{"compound": "Ta2WO8", "space_group": "#8", "system": "(001)-plane biaxial strain: +0.75%", "method": "PBEsol", "remark": "doubtful", "shortest center-to-vertex distance in the W coordination polyhedron [Å]": 1.774, "longest W–X distance (X = first-shell neighbor) [Å]": 2.090}